r2SCAN+rVV10 predicts that P-6m2 TaN(10-10) on P-4m2 InGaSb2(100) [zincblende (110)] (remark: this method failed a lab check: work of separation) has a work of separation W$_{sep}$ of 0.53 J m-2.
r2SCAN+rVV10 predicts that a film of antifluorite Mg$_{2}$Si(111) on chalcopyrite CaGeN$_{2}$(001) has a work of separation W$_{sep}$ of 1.56 J m-2, a shortest nearest-neighbour distance across the interface of 1.85 angstrom and an interface dipole potential of 0.138 eV.
r2SCAN+rVV10 gives a film of rock-salt PaN(100) on tetragonal HfO$_{2}$(001) (remark: this method failed a lab check: work of separation) a work of separation W$_{sep}$ of 2.03 J m-2.
r2SCAN+rVV10 gives a film of hexagonal Zr(0001) on tetragonal Y$_{2}$BiO$_{2}$(001) a work of separation W$_{sep}$ of 2.95 J m-2, a shortest nearest-neighbour distance across the interface of 2.88 angstrom and a Φ(Zr) − Φ(Y$_{2}$BiO$_{2}$) of -0.510 eV.
r2SCAN+rVV10 predicts that a film of tetragonal AlInAs$_{2}$(100) [zincblende (110)] on hexagonal K$_{3}$Bi(0001) has a work of separation W$_{sep}$ of 0.384 J m-2, a shortest nearest-neighbour distance across the interface of 3.00 angstrom and an interface dipole potential of 1.87 eV.
r2SCAN+rVV10 predicts that a film of cubic NaCl(100) on orthorhombic OsP$_{2}$(010) has a work of separation W$_{sep}$ of 0.28 J m-2, a shortest nearest-neighbour distance across the interface of 2.77 angstrom and an interface dipole potential of -1.26 eV.
r2SCAN+rVV10 predicts that a film of cubic AcH$_{2}$(110) on cubic GaSb(110) (remark: this method failed a lab check: work of separation) has a work of separation W$_{sep}$ of 1.76 J m-2.
r2SCAN+rVV10 predicts that a film of tetragonal CoPt(100) on monoclinic HfSe$_{3}$(001) (remark: this method failed a lab check: work of separation) has a work of separation W$_{sep}$ of 1.92 J m-2.
r2SCAN+rVV10 predicts that Pm-3m FeCo(110) on P4/nmm SrTiN2(001) (remark: this method failed a lab check: work of separation) has a work of separation W$_{sep}$ of 1.21 J m-2.
r2SCAN+rVV10 gives a film of tetragonal Zr$_{5}$Te$_{4}$(110) on monoclinic Ba$_{2}$Bi$_{2}$O$_{5}$(100) (remark: this method failed a lab check: work of separation) a work of separation W$_{sep}$ of 1.11 J m-2.
r2SCAN+rVV10 predicts that I4/m Ti4O5(101) on P63/mmc MoSe2(0001) (remark: this method failed a lab check: work of separation) has a work of separation W$_{sep}$ of 1.30 J m-2.
r2SCAN+rVV10 gives Pm-3m LuMg(100) on 4H SiC(11-20) (remark: this method failed a lab check: work of separation) a work of separation W$_{sep}$ of 3.66 J m-2.